compound & symmetry & case & theory & result \\
\hline
rhombohedral KLuS$_2$ (potassium lutetium sulfide) & R-3m, #166 & - & DFT-PBEsol & lowest optical phonon at the zone centre (negative if imaginary) 98.98 cm⁻¹; mean lattice thermal conductivity at 300 K 4.898 W/(m K); lattice thermal conductivity across the c axis at 300 K 5.971 W/(m K); lattice thermal conductivity along the c axis at 300 K 2.751 W/(m K); mean lattice thermal conductivity at 300 K with a single isotope of each element 4.924 W/(m K) \\
MgCuO2 & Cmme & -3% uniaxial strain along [010] & SevenNet-0 (machine-learned potential) & lowest optical phonon at the zone centre (negative if imaginary) 113.1 cm⁻¹ \\
HfWS2Te2 & P3m1 & - & r2SCAN+rVV10 & lowest optical phonon at the zone centre (negative if imaginary) 19.94 cm⁻¹ \\
MgZn2Se2Te & Cmc21 & - & DFT (r2SCAN) & lowest optical phonon at the zone centre (negative if imaginary) 45.09 cm⁻¹; mean lattice thermal conductivity at 300 K 9.168 W/(m K); mean lattice thermal conductivity at 300 K with a single isotope of each element 9.544 W/(m K) \\
orthorhombic InB$_4$Sb$_5$ & Imm2, #44 & - & PET-OMAD-S (machine-learned potential) & lowest optical phonon at the zone centre (negative if imaginary) 53.26 cm⁻¹ \\
tetragonal Ta$_5$Rh & P4/mmm, #123 & (001) in-plane biaxial strain of -2% & PET-OMat-S (machine-learned potential) & lowest optical phonon at the zone centre (negative if imaginary) 70.97 cm⁻¹ \\
orthorhombic Au$_3$Cu$_5$ & Cmmm, #65 & - & EAM (force field) & lowest optical phonon at the zone centre (negative if imaginary) 54.71 cm⁻¹ \\
cubic CaIn$_3$ & Pm-3m, #221 & - & DFT (LDA) & lowest optical phonon at the zone centre (negative if imaginary) 78.44 cm⁻¹ \\
La2Mn2O3Te2 & I4/mmm & -1.6% biaxial strain in the (100) plane & hybrid DFT (HSE06) & lowest optical phonon at the zone centre (negative if imaginary) 64.70 cm⁻¹ \\
tetragonal AgIn$_3$Sb$_2$Te$_2$ & P-4m2, #115 & - & DFT-PBEsol & lowest optical phonon at the zone centre (negative if imaginary) 28.55 cm⁻¹ \\
tetragonal CaRhSi & P4/nmm, #129 & - & hybrid DFT (HSE06) & lowest optical phonon at the zone centre (negative if imaginary) 162.8 cm⁻¹ \\
orthorhombic LuBr$_2$I & Cmcm, #63 & - & DFT-PBEsol & lowest optical phonon at the zone centre (negative if imaginary) 34.48 cm⁻¹; mean electronic relative permittivity 4.859; long-wavelength refractive index (mean over directions) 2.204 \\
rhombohedral Ta$_2$WB$_6$ & R-3m, #166 & - & PET-OMat-S (machine-learned potential) & lowest optical phonon at the zone centre (negative if imaginary) 99.80 cm⁻¹ \\
trigonal Be$_3$Cu$_5$S$_6$Se$_2$ & P3m1, #156 & - & hybrid DFT (HSE06) & lowest optical phonon at the zone centre (negative if imaginary) 31.32 cm⁻¹ \\
orthorhombic Zn$_2$CdHgS$_3$Se & Amm2, #38 & (100)-plane biaxial strain: +2.25%, cell clamped out of plane & PET-OMat-S (machine-learned potential) & lowest optical phonon at the zone centre (negative if imaginary) 31.39 cm⁻¹ \\
cubic VIrPb & F-43m, #216 & - & DFT (r2SCAN) & lowest optical phonon at the zone centre (negative if imaginary) 166.4 cm⁻¹; mean lattice thermal conductivity at 300 K 4.509 W/(m K); mean lattice thermal conductivity at 300 K with a single isotope of each element 4.513 W/(m K) \\
Ca4PSbBr2 & P2/m & - & DFT-PBEsol & lowest optical phonon at the zone centre (negative if imaginary) 35.11 cm⁻¹ \\
cubic LiTaOsGe & F-43m, #216 & - & PET-OMat-S+D3(BJ) (machine-learned potential) & lowest optical phonon at the zone centre (negative if imaginary) 179.1 cm⁻¹ \\
TiRuO3 & R-3 & - & hybrid DFT (HSE06) & lowest optical phonon at the zone centre (negative if imaginary) 180.4 cm⁻¹ \\
RbAgO2 & Pmmm & on the lattice of KAgO2 & N12 & lowest optical phonon at the zone centre (negative if imaginary) 89.70 cm⁻¹ \\
tetragonal Co$_4$Ga & I4/m, #87 & - & MACE-MPA-0 (machine-learned potential) & lowest optical phonon at the zone centre (negative if imaginary) 139.8 cm⁻¹ \\
tetragonal InAl$_2$N$_3$ & I-4m2, #119 & -1.5% axial strain in the [110] direction & DFT-PBEsol & lowest optical phonon at the zone centre (negative if imaginary) 154.5 cm⁻¹; mean lattice thermal conductivity at 300 K 90.63 W/(m K); lattice thermal conductivity across the c axis at 300 K 111.3 W/(m K); mean lattice thermal conductivity at 300 K with a single isotope of each element 91.22 W/(m K) \\
rhombohedral Ta$_4$Mo & R-3m, #166 & uniaxially strained by +2.25% along [11-20], zero transverse strain & EAM (force field) & lowest optical phonon at the zone centre (negative if imaginary) 110.0 cm⁻¹ \\
Ag2CdI4 & I-42m & -2.4% biaxial strain in the (100) plane & vdW-DF-cx & lowest optical phonon at the zone centre (negative if imaginary) 27.95 cm⁻¹ \\
nickel silver nitride (Ni3AgN) & #221 & +3% biaxial strain in the (001) plane, other dimensions held & PET-OMat-S (machine-learned potential) & lowest optical phonon at the zone centre (negative if imaginary) 124.1 cm⁻¹ \\
SrIrRh & Imma & - & DFT-PBEsol & lowest optical phonon at the zone centre (negative if imaginary) 50.66 cm⁻¹ \\
rhombohedral Sr$_2$BiI & R-3m, #166 & - & DFT-PBEsol & lowest optical phonon at the zone centre (negative if imaginary) 49.26 cm⁻¹ \\
tetragonal CuIn$_4$AlSe$_8$ & P-42m, #111 & - & HISS+SOC & lowest optical phonon at the zone centre (negative if imaginary) 47.11 cm⁻¹ \\
orthorhombic Ga$_4$AlP$_4$As & Imm2, #44 & (010) in-plane biaxial strain of -1.6% & DFT-PBEsol & lowest optical phonon at the zone centre (negative if imaginary) 66.72 cm⁻¹ \\
trigonal ZrTaSnS$_6$ & P3m1, #156 & at 2 GPa & rVV10 & lowest optical phonon at the zone centre (negative if imaginary) 29.86 cm⁻¹ \\
Ga2AlN3 & P3m1 & - & DFT (r2SCAN) & lowest optical phonon at the zone centre (negative if imaginary) 128.8 cm⁻¹; mean lattice thermal conductivity at 300 K 140.0 W/(m K); lattice thermal conductivity across the c axis at 300 K 156.5 W/(m K); lattice thermal conductivity along the c axis at 300 K 107.0 W/(m K); mean lattice thermal conductivity at 300 K with a single isotope of each element 156.3 W/(m K) \\
tetragonal SrFe$_2$SiP & I4mm, #107 & - & DFT (r2SCAN) & lowest optical phonon at the zone centre (negative if imaginary) 142.0 cm⁻¹ \\